First-principles data

Crystal & Symmetry & Method & Result \\
\hline
tetragonal La$_{2}$Rh$_{3}$ZnGe$_{4}$ & P-4m2 & r²SCAN & stiffness matrix element C$_{11}$ 179 GPa; stiffness matrix element C$_{12}$ 82.6 GPa; stiffness matrix element C$_{13}$ 106 GPa; stiffness matrix element C$_{33}$ 169 GPa; stiffness matrix element C$_{44}$ 42.9 GPa; stiffness matrix element C$_{66}$ 16.0 GPa \\
orthorhombic Sr$_{2}$IrIn & Amm2 & r²SCAN & nearest-neighbour bond length d(Ir–In) 2.65 Å; nearest-neighbour bond length d(Sr–In) 3.28 Å; nearest-neighbour bond length d(Sr–Ir) 3.31 Å \\